rhombohedral PaOBr [R-3m]; r2SCAN+rVV10; magnetization M 0.0 Bohr magnetons per atom
trigonal Mg8Ti4C2O9N [P-3m1]; r2SCAN meta-GGA; width of the spectral range with hyperbolic behavior 0.26 eV; CIELAB chroma C*ab 33; L* 41; a* (+ red, − green) 32; colour coordinate b* -8; lowest principal plasma energy 0.00 eV
trigonal magnesium zinc arsenide Mg2ZnAs2 [P3m1]; r2SCAN meta-GGA; 298 K rms displacement ⟨u_c²⟩^(1/2) of magnesium atoms 0.113 Å; r.m.s. amplitude of thermal vibration of Mg transverse to the c-axis at T = 298 K 0.119 Å; 298 K rms displacement ⟨u_c²⟩^(1/2) of zinc atoms 0.125 Å; r.m.s. amplitude of thermal vibration of Zn transverse to the c-axis at T = 298 K 0.106 Å; 298 K rms displacement ⟨u_c²⟩^(1/2) of arsenic atoms 0.095 Å; r.m.s. amplitude of thermal vibration of As transverse to the c-axis at T = 298 K 0.094 Å
tetragonal cesium yttrium fluoride Cs3YF6 [I4/mmm]; HSE06 hybrid DFT; theoretical minimum vertical gap between the valence and conduction bands 7.32 eV; bandgap calculated with spin–orbit coupling (SOC) 7.28 eV
substitutional As on the Si site at the Sc3Si5(11-20)/Si(001) interface, 1.12×10¹⁴ per cm²; r2SCAN meta-GGA (remark: an idealized interface; this method failed its lab check); segregation energy relative to bulk silicon -1.21 eV; energy to transfer the dopant from the Sc3Si5 interior to the interface -0.41 eV; E(impurity in Sc3Si5) − E(impurity in Si) -0.80 eV; electron Schottky barrier height shift, doped minus undoped 0.04 eV
hexagonal Hf-Cu-Ga compound HfCuGa [P63mc]; r2SCAN meta-GGA (remark: metallic, and in good metals electrons carry most of the heat); ratio of bulk modulus to shear modulus 1.52; longitudinal wave speed cL 4.89 km/s; transverse sound velocity 2.89 km/s; average sound velocity 3.20 km/s; Debye temperature θD 378 K; κph,min 0.93 W/(m·K)
rhombohedral IGZO [R3m], antisite indium on the zinc sublattice (In(Zn)), in the growth that favours it most; r2SCAN with HSE06 band edges (remark: further charges may be stable); E_form at the VBM (q = +1) -2.68 eV
SrSi2B2O8 [Pnma], (101) surface, ending in half a plane of O over Sr, from the bulk band edges; HSE06 hybrid DFT; surface EA 0.4 eV